Computed values

Crystal & Space group & Theory & Computed band gap [eV] \\
\hline
C7H4Ag2O6S & C2/c & HSE & 3.97 \\